{"compound": "tetragonal CrRh5Pt2", "space_group": "I4/mmm, No. 139", "method": "r2SCAN + SOC", "magnetocrystalline anisotropy coefficient [MJ/m³]": 1.96, "magnetocrystalline energy [meV per magnetic atom]": 1.4, "spin-only magnetisation [T]": 0.05}
{"compound": "tetragonal BaCdPF", "space_group": "P4/nmm, No. 129", "system": "wavelength: 589", "method": "HSE06 with independent particles, at long wavelengths", "HSE06 independent-particle refractive index in the long-wavelength limit": 2.56, "Δn(ω→0) (IPA on HSE06 bands)": 0.172}
{"compound": "hexagonal BABF (BaAl(BO3)F2)", "space_group": "P-62c, No. 190", "system": "vanadium dopant on an Al site", "method": "HSE06", "E(-/2-) - E_VBM [eV]": 8.18, "E_CBM - E(-/2-) [eV]": 0.12}
{"compound": "Ga3AlP4", "space_group": "P-43m", "system": "electrons", "method": "r2SCAN + SOC", "maximum power factor divided by relaxation time at 600 K with a Seebeck coefficient magnitude of at least 100 μV/K [×10¹⁰ W/(m K² s)]": 49}
{"compound": "monoclinic Mg2V3O8", "space_group": "C2/m, No. 12", "method": "HSE06", "high-frequency dielectric constant": 4.54, "refraction index": 2.13, "optical anisotropy Δn": 0.441, "optical reflectivity at photon energies below E_g": 0.131, "electronic dipole polarizability [Å³ per formula unit]": 17.8}
{"compound": "orthorhombic Y6Zn5Ga", "space_group": "Cmmm, No. 65", "method": "r2SCAN", "(ρλ)_max (worst transport axis) [×10⁻¹⁶ Ω m²]": 18.2}
{"compound": "InGaO3 (0001)/Cu2O (111) stack", "method": "r2SCAN+rVV10", "ideal work of separation (W_sep) [J m-2]": 1.25, "minimum atom–atom distance between film and substrate [angstrom]": 1.84, "dipole potential step across the interface [eV]": -0.40}
{"compound": "rhombohedral ZrTiFeAl3", "space_group": "R3m, No. 160", "method": "rMS-RPBEl", "volume per atom [Å3/atom]": 16.2}
{"compound": "K3V2Cl9", "space_group": "P63/mmc", "method": "r2SCAN+U+rVV10", "NN V–Cl separation [angstrom]": 2.29, "NN K–Cl separation [angstrom]": 3.35}
{"compound": "BaSr4Mo5O15", "space_group": "P4/mmm", "method": "r2SCAN+U", "Ba 5d partial density of states at the Fermi level per eV per Ba atom": 0.036, "Sr 4d partial density of states at the Fermi level per eV per Sr atom": 0.013, "Mo 4d partial density of states at the Fermi level per eV per Mo atom": 0.38, "O 2p partial density of states at the Fermi level per eV per O atom": 0.064}
{"compound": "orthorhombic Ca3MgPd3", "space_group": "Cmcm, No. 63", "system": "(001)-oriented surface, top layer CaPd, then Ca", "method": "r2SCAN", "work function φ [eV]": 3.10}
{"compound": "rhombohedral BaPd4O8", "space_group": "R-3m, No. 166", "method": "r2SCAN shifted to the HSE06 gap", "n_∞": 2.47, "high-frequency dielectric constant": 6.10, "index of refraction n for 589 nm light": 2.82, "long-wavelength Δn": 0.509, "birefringence (λ = 589 nm)": 0.783, "direct absorption onset at α = 1 μm⁻¹ [eV]": 1.42}
{"compound": "La3PtCu2In3", "space_group": "P-62m", "method": "r2SCAN", "per-atom electron population of the occupied La(5d) states": 2.2, "La 5d-band center vs. E_F (occupied states) [eV]": -2.05, "per-atom electron population of the occupied La(4f) states": 0.2, "La 4f-band center vs. E_F (occupied states) [eV]": -1.43, "per-atom electron population of the occupied Pt(5d) states": 8.9, "Pt 5d-band center vs. E_F (occupied states) [eV]": -3.22}
{"compound": "triclinic Y4Zr3O12", "space_group": "P1, No. 1", "method": "r2SCAN", "NN Zr–O separation [angstrom]": 2.06, "NN Y–O separation [angstrom]": 2.20}
{"compound": "AgInHfS4", "space_group": "Imma", "method": "r2SCAN", "principal EFG component V_zz at the Ag site [×10²¹ V/m²]": 1.21, "Ag-site field-gradient asymmetry parameter": 0.08, "principal EFG component V_zz at the In site [×10²¹ V/m²]": 8.99, "In-site field-gradient asymmetry parameter": 0.33, "In quadrupolar coupling constant C_Q (absolute value) [MHz]": 168, "highest In NQR frequency [MHz]": 27.7}
{"compound": "AgRhTeO6", "space_group": "P-31c", "method": "r2SCAN", "remark": "without LO-TO splitting", "maximum zone-center phonon frequency (no LO-TO splitting) [cm-1]": 651}
{"compound": "geikielite (MgTiO3)", "space_group": "R-3", "system": "Mg on Ti's site", "method": "HSE06", "E(-/2-) - E_VBM [eV]": 1.43, "E_CBM - E(-/2-) [eV]": 3.88}
{"compound": "trigonal RhIrPd", "space_group": "P-3m1, No. 164", "method": "r2SCAN", "B_0 [GPa]": 269}
{"compound": "In (001)/NbB (010) stack", "method": "r2SCAN+rVV10", "ideal work of separation (W_sep) [J m-2]": 3.49, "minimum atom–atom distance between film and substrate [angstrom]": 2.83, "junction contact potential [eV]": -0.20}
{"compound": "rhombohedral Rb3K2AuSb2", "space_group": "R-3m, No. 166", "method": "r2SCAN+rVV10", "formation energy relative to the convex hull [meV/atom]": 0.0, "cohesive energy (E_coh) [eV per atom]": 2.31, "calculated density [g cm⁻³]": 4.27, "formation energy with SOC [eV per atom]": -0.593}
{"compound": "Hf2SiP3", "space_group": "P-4m2", "method": "PBEsol", "lowest q = 0 optical phonon frequency ν_opt (minus sign if imaginary) [cm-1]": 80.30}
{"compound": "orthorhombic Y2Ir5Zn5", "space_group": "Pmmm, No. 47", "method": "r2SCAN", "bare plasma frequency ω_pl [eV]": 4.36, "root-mean-square Fermi velocity [×10⁵ m/s]": 4.63, "ρ_0λ product [×10⁻¹⁶ Ω m²]": 13.5, "lowest Drude plasma frequency [eV]": 2.75, "ħω_p (max) [eV]": 6.08, "resistivity scaling figure of merit ρλ for the best axis [×10⁻¹⁶ Ω m²]": 7.65}
{"compound": "monoclinic HfMnO4", "space_group": "P21/c, No. 14", "method": "PBEsol", "volume per atom [Å3/atom]": 10.7}
{"compound": "orpiment (As2S3)", "space_group": "P21/c", "system": "interstitial As", "method": "DD-RSH-CAM", "remark": "further charges may be stable; From another starting structure this defect rearranged the whole cell, so a lower form exists, its energies are upper limits, and its levels may be wrong", "E(3+/2+) - E_VBM [eV]": 0.68, "E_CBM - E(3+/2+) [eV]": 2.35, "E(2+/+) - E_VBM [eV]": 0.79, "E_CBM - E(2+/+) [eV]": 2.24, "E(+/0) - E_VBM [eV]": 2.84, "E_CBM - E(+/0) [eV]": 0.19}
{"compound": "chalcopyrite magnesium silicon phosphide", "system": "electrons as charge carriers", "method": "r2SCAN + SOC", "thermopower at 600 K for a doping level of 1e+18 cm⁻³ [μV/K]": -453, "thermopower at 600 K for a doping level of 1e+19 cm⁻³ [μV/K]": -260, "thermopower at 600 K for a doping level of 1e+20 cm⁻³ [μV/K]": -106}
{"compound": "cubic HfAl2", "space_group": "Fd-3m, No. 227", "method": "r2SCAN", "total DOS at the Fermi energy calculated with SOC [per eV per atom]": 0.24, "cohesive energy per atom with spin-orbit coupling (SOC) [eV per atom]": 4.91}
{"compound": "PbInBr2Cl", "space_group": "Cmcm", "method": "r2SCAN+rVV10", "per-atom electron population of the occupied Pb(6s) states": 2.0, "band center ε_6s − E_VBM of occupied Pb states [eV]": -6.87, "per-atom electron population of the occupied Pb(6p) states": 1.3, "per-atom electron population of the occupied In(5s) states": 1.9, "band center ε_5s − E_VBM of occupied In states [eV]": -2.13, "per-atom electron population of the occupied In(5p) states": 0.8}
{"compound": "tetragonal TiRh5Ga2", "space_group": "I4/mmm, No. 139", "method": "r2SCAN", "per-atom electron population of the occupied Ga(4p) states": 2.1, "Ga 4p-band center vs. E_F (occupied states) [eV]": -4.53}
{"compound": "monoclinic NaLaNiWO6", "space_group": "P21/m, No. 11", "system": "(001)-oriented surface, top layer a half-occupied layer of Na2O2, then WO2", "method": "r2SCAN+U", "change in distance of the outermost O atoms from the slab midplane on relaxation [angstrom]": 0.02, "change in distance of the outermost Na atoms from the slab midplane on relaxation [angstrom]": -0.34}
{"compound": "amorphous Si91Zr9 oxynitride with 50% N", "method": "r2SCAN+rVV10", "remark": "a learned potential made the glass", "harmonic specific heat at 500 K [J g⁻¹ K⁻¹]": 0.879, "harmonic specific heat at 600 K [J g⁻¹ K⁻¹]": 0.940}
{"compound": "orthorhombic calcium selenogallate (CaGa2Se4)", "space_group": "Fddd, No. 70", "system": "Se interstitial (Se_i), in the growth limit that most favours this defect", "method": "r2SCAN with HSE06 band edges", "midgap formation energy [eV]": 1.11}
{"compound": "monoclinic C4H12AgCsN2O8S4", "space_group": "C2/c, No. 15", "method": "r2SCAN+rVV10", "mean Bader atomic volume of sulfur [Å³]": 5.6}